First-principles data

Ga5P4As in R3m was studied in MACE-MPA-0+D3(BJ) (machine-learned potential), where its cell volume (hexagonal axes) equals 622.2 Å³ and its number of formula units Z equals 3.
ZrMoCrN3 in Imm2 was studied in PBEsol, where its unit cell volume (Z = 2) equals 121.0 Å³.
Within PBEsol, Sr4S3O in C2/m is found to have a cell volume V of 383.5 Å³, a number of formula units Z of 2 and a volume per atom of 23.97 Å³.
Within r2SCAN, Li4Mn2AgSb3 in Imm2 is found to have a unit-cell volume (20 atoms) of 413.8 Å³.